DFT results

| Compound | Space group | System | Theory | Remark | Result |
|---|---|---|---|---|---|
| HgCd2S3 | Cc | - | r²SCAN+rVV10 and r²SCAN | - | elastic stiffness constant C$_{11}$ 88.3 GPa; elastic stiffness constant C$_{12}$ 52.5 GPa; elastic stiffness constant C$_{13}$ 47.6 GPa; elastic stiffness constant C$_{22}$ 88.2 GPa; elastic stiffness constant C$_{23}$ 47.7 GPa; elastic stiffness constant C$_{33}$ 93.8 GPa |
| La4CuSb4 | P-43m | elements: metals | DFT (r2SCAN) | another defect is cheaper | lowest energy change on exchanging the positions of two dissimilar atoms 5.53 eV |
| GaRuMnNb | F$\bar{4}$3m | biaxial ε$_∥$ = -4.5%, (001) plane | DFT (PBEsol) | - | average volume per atom 13.3 Å³/atom |
| Zr$_3$HfSe$_6$ | C2/m | - | DFT (r2SCAN) | - | number of electrons in occupied 5d states per Hf atom 2.9; number of electrons in occupied 4d states per Zr atom 3.0; number of electrons in occupied 4p states per Se atom 4.5; Se 4p-band center vs. E$_F$ (occupied states) -4.28 eV |